Ti3AlC2 on c-BN(110) | r²SCAN with HSE06 band edges (remark: this method failed its lab check) | electron barrier 3.17 eV | hole barrier 2.62 eV
amorphous Ge19S81 | r²SCAN+D3 (remark: a learned potential made the glass) | theoretical gap without tail states 2.531 eV
Ge/Si0.53125Ge0.40625Sn0.0625 on Si0.25Ge0.75(001) | HSE06+SOC | hole barrier from the first layer into the second 0.400 eV | theoretical first layer's gap 0.704 eV | theoretical second layer's gap 0.873 eV
NiZnAl4 in I41/amd | r²SCAN | net moment 0.0 μB per atom
BaPtZn2 in R3m | r²SCAN | unscreened plasma energy of free electrons 4.74 eV | least unscreened plasma energy over polarisations 3.29 eV | lowest plasmon 10.11 eV | plasmonic quality −ε1/ε2 at 633 nm 0.70 | sunlight absorbed by an opaque piece 40 % | daylight through a 10 nm film 44 %
SrAgIn2 in R-3m | r²SCAN | resistivity times mean free path along worst axis 44.1 ×10⁻¹⁶ Ω m²
KTl2MoF6(110) in Fm-3m, terminated by 2 F, with KTl2MoF2 beneath | r²SCAN+U | theoretical gap at face 2.23 eV
ordered GeSe0.5S0.5 in Pmc21, germanium-site vanadium, 2b site (0.5, 0.36, 0.25) | r²SCAN+rVV10 with HSE06 band edges (remark: further charges may be stable) | transition level above valence band (+1/0) 0.15 eV | transition level below conduction band (+1/0) 1.41 eV | transition level above valence band (0/-2) 1.31 eV | transition level below conduction band (0/-2) 0.24 eV
NbMoSn4 in P6222, non-spin-polarized | r²SCAN | theoretical band gap 0.0 eV
hexaindium heptasulfide in P21/m | phonons at Γ and the response to a field (r²SCAN) | static permittivity, as AMSET was given it 38.7 | polar phonon's effective energy 21 meV
ordered K0.5Na0.5Sr0.5Ca0.5I3 in R3 | HSEsol | theoretical smallest direct gap 4.911 eV
RbPaH2Cl8 in P-1 | r²SCAN+rVV10 | distance to the next valence band 0.03 eV